Computed values

* NaBaPuCl6 (P-31c): r²SCAN+rVV10 splitting between the top valence band and the next same-spin band 0.00 eV, ΔE to VB top of opposite spin 2.58 eV
* AgCuF5 (P-1): r2SCAN splitting between the top valence band and the next same-spin band 0.54 eV
* SrCeO2Br (Cmc21): r²SCAN+U splitting between the top valence band and the next same-spin band 0.00 eV, ΔE to VB top of opposite spin 2.82 eV
* CrV3(PO4)6 (R3): r²SCAN+U splitting between the top valence band and the next same-spin band 0.00 eV, ΔE to VB top of opposite spin 0.75 eV
* PbNb(PO4)2 (C2/m): r2SCAN splitting between the top valence band and the next same-spin band 2.88 eV
* Na4NiI6F (Cm): r²SCAN+U+rVV10 splitting between the top valence band and the next same-spin band 0.02 eV
* MgNiGeO4 (Imma): r²SCAN+U splitting between the top valence band and the next same-spin band 0.14 eV
* Sr4MnRe2O12 (R-3m): r²SCAN+U splitting between the top valence band and the next same-spin band 0.00 eV
* Tl2CuCdBr6 (I4/m): r²SCAN+rVV10 splitting between the top valence band and the next same-spin band 0.04 eV
* Cs2PbPdF6 (Fm-3m): r2SCAN splitting between the top valence band and the next same-spin band 0.44 eV
* Mn2Fe5Si8O24 (Pnnm): r²SCAN+U splitting between the top valence band and the next same-spin band 0.00 eV, ΔE to VB top of opposite spin 0.08 eV